[r²SCAN] AgAl3Te5 in C2: conventional cell volume = 1139 Å³, number of formula units Z = 4, volume per atom = 31.65 Å³
[GGA-PBEsol] Sr3MoO6 in C2/m: conventional cell volume = 292.7 Å³, number of formula units Z = 2